Calculated properties

fcc Ti by GGA-PBE -> unit cell volume 69.16 Å³, number of atoms in the cell 4, volume per atom 17.29 Å³
tetragonal ordered Ba0.5Ca0.5O (P4/mmm) by r²SCAN -> unit cell volume (4 atoms) 72.27 Å³, volume per atom 18.07 Å³
cubic Li2CaMgAs2 (F-43m) by HSE -> unit cell volume (Z = 16) 2124 Å³
trigonal CaMg5As4 (P-3m1) by DFT-LDA -> unit cell volume (10 atoms) 212.9 Å³, volume per atom 21.29 Å³
BeZn3Te4 (P-43m) by GGA-PBEsol -> unit cell volume (Z = 1) 211.2 Å³
tetragonal RuRh2Al3 (P4/mmm) by r²SCAN -> unit cell volume (6 atoms) 79.21 Å³
monoclinic Mg17CoAl11 (Cm) by r²SCAN -> unit cell volume 1114 Å³, number of atoms in the cell 58, volume per atom 19.21 Å³
orthorhombic CuI (Cmme) by HSE06+D3(BJ) -> volume of the conventional unit cell 229.6 Å³, number of atoms in the cell 8
orthorhombic Al5P2AsSb2 (Imm2) by r²SCAN -> conventional cell volume (20 atoms) 486.2 Å³, volume per atom 24.31 Å³
cubic SnOS (P213) by GGA-PBEsol -> unit cell volume (12 atoms) 187.6 Å³
orthorhombic RuNi5Al6 (Cmmm) by PET-OMat-S (machine-learned potential) -> cell volume V (Z = 2) 295.4 Å³
NaAsF6 (I4/m) by r²SCAN -> cell volume V (16 atoms) 245.9 Å³, volume per atom 15.37 Å³
trigonal ScGaN2 (P3m1) by PET-OMat-S (machine-learned potential) -> conventional cell volume 52.92 Å³, number of formula units Z 1
monoclinic Bi2Te2Se (Cm) by GFN1-xTB (tight binding) -> conventional cell volume (Z = 4) 577.8 Å³, volume per atom 28.89 Å³
Zn2SnGeSb4 (I-4) by HSEsol -> unit cell volume 466.7 Å³, number of atoms in the cell 16
TaW2N3 (R32) by PET-MAD-S 1.6 (machine-learned potential) -> conventional cell volume (hexagonal axes) 186.3 Å³, number of formula units Z 3
chalcopyrite CuGaSe2 by RPBE -> unit cell volume 393.1 Å³, number of formula units Z 4, volume per atom 24.57 Å³
Zr6P2O (C2/m) by DFT-LDA -> cell volume V 303.7 Å³, number of formula units Z 2, volume per atom 16.87 Å³
tetragonal SrCa2Pd2 (P4/mbm) by MACE-MPA-0 (machine-learned potential) -> unit cell volume 274.2 Å³, number of formula units Z 2, volume per atom 27.42 Å³
monoclinic ordered Si0.75Sn0.25 (C2/m) by GGA-PBEsol -> unit cell volume (16 atoms) 371.1 Å³
rutile-type SiO2 by BKS (force field) -> volume of the unit cell (Z = 2) 45.75 Å³
monoclinic Ba2In2SnBi4 (C2/m) by r2SCAN+rVV10 -> conventional cell volume (Z = 2) 615.4 Å³
HfPdCuGe2 (I-4m2) by DFT-LDA -> unit-cell volume (10 atoms) 152.9 Å³
monoclinic CsBa2W2ReO12 (C2/c) by r²SCAN -> unit cell volume 1300 Å³, number of atoms in the cell 72